| Formula | Symmetry | System | Method | Remark | Result |
|---|---|---|---|---|---|
| CsH2AsO4 | Fdd2 | at 300 K | r2SCAN | - | median v$_g$ (heat carriers, lowest-κ direction) 1.2 km s⁻¹; median relaxation time τ of the heat carriers in the most thermally resistive direction 2.6 ps |
| Ti3Ir2NiGa3 | P-62m | - | PBEsol | - | C33 270.5 GPa; C44 101.8 GPa; isotropic Poisson ratio (VRH) 0.289; polycrystalline longitudinal elastic wave velocity v$_l$ 5.534 km s⁻¹; transverse elastic wave velocity in the polycrystal 3.015 km s⁻¹; Θ$_D$ (elastic) 412.4 K |
| RbTmP$_4$O$_{12}$ | P2$_1$/c | O interstitial, in the growth limit that most favours this defect | r²SCAN with HSE06 band edges | - | formation energy (E$_F$ = E$_g$/2) 1.16 eV |
| Rb$_4$LaCe$_3$S$_8$ | R$\bar{3}$m | calculated at 300 K | r²SCAN+rVV10 | - | frequency at which the normalised accumulated lattice thermal conductivity for 100 nm crystallites reaches 50% 57 cm-1; frequency at which the normalised accumulated lattice thermal conductivity for 100 nm crystallites reaches 90% 111 cm-1 |
| melt-quenched amorphous Fe$_{84}$B$_{10}$Ni$_6$ | - | - | r2SCAN | a learned potential made the glass | harmonic vibrational heat capacity per unit mass at 500 K 0.463 J g⁻¹ K⁻¹; harmonic vibrational heat capacity per unit mass at 600 K 0.469 J g⁻¹ K⁻¹ |
| K$_3$LiMg$_2$Cl$_8$ | P$\bar{3}$m1 | - | r²SCAN+rVV10 | - | Mg–Cl nearest-neighbor distance 2.27 Å; Li–Cl nearest-neighbor distance 2.53 Å; K–Cl nearest-neighbor distance 2.94 Å |
| SrLaCoO$_4$ | Cmcm | - | r²SCAN+U | without LO-TO splitting | top zone-centre optical mode 767 cm-1 |
| Rb$_2$SrZn$_2$O$_4$ | C2/m | - | r2SCAN | - | electron effective mass m* 0.37 m₀ |
| Ce$_2$MnO$_2$S$_2$ | C2/m | - | r2SCAN | - | Mn–O nearest-neighbor distance 2.01 Å; Ce–O nearest-neighbor distance 2.30 Å; Mn–S nearest-neighbor distance 2.72 Å |
| Rh$_2$Cu$_3$ | R$\bar{3}$m | - | LDA | - | net magnetization 0.0 μB per atom |
| CuZn$_3$InS$_5$ | P1 | F replacing S, 1a site at x = 0.37, y = 0.2, z = 0.4, growth conditions giving the lowest defect formation energy | r²SCAN with HSE06 band edges | further charges may be stable | formation energy (E$_F$ = E$_g$/2) 1.25 eV |
| K$_2$SCl$_4$ | I4/mmm | - | PBEsol | without LO-TO splitting | top zone-centre optical mode 265 cm-1 |